DFT results

formula & symmetry & theory & magnitude of e²qQ/h at the Ti site [MHz] & highest Ti NQR frequency [MHz] & Ru-site V$_{zz}$ [×10²¹ V/m²] & asymmetry parameter η of the Ru EFG tensor & magnitude of e²qQ/h at the Ru site [MHz] & highest Ru NQR frequency [MHz] \\
\hline
CoTiRuO6 & P-31c & r2SCAN+U & 5.54 & 1.19 & 4.88 & 0.00 & 54.3 & 16.3 \\